Simulation summary

Q: What does PBEsol+SOC give for hexagonal Co6BSi2 (P-62m) (remark: other calculations of this phase find no net moment)?
A: The magnetic moment is 4.26 μB per formula unit.

Q: What does r²SCAN give for orthorhombic UNa2TeO7 (Imma)?
A: The total magnetic moment is 0.00 μB/formula unit.

Task: estimate the r2SCAN+rVV10 result for tetragonal SnClF3 (I4mm).
Answer: total spin moment 0.00 μB per formula unit

Task: estimate the r²SCAN result for cubic Ag2LuCa (Fm-3m).
Answer: magnetic moment 0.00 μB per formula unit

Q: What does GGA-PBEsol give for tetragonal AlCoMn (I4mm)?
A: The total magnetic moment is 2.93 μB/formula unit.

Q: What does r²SCAN give for Fe13Rh3 (P4/mmm)?
A: The magnetic moment is 39.14 μB per formula unit.

Task: estimate the DFT-LDA result for tetragonal CrZrN2 (P4/mmm) (remark: another spin order may be lower).
Answer: magnetic moment 2.67 μB/formula unit

Q: What does r²SCAN give for hexagonal Ni4ScB (P6/mmm)?
A: The magnetic moment per formula unit is 0.00 μB.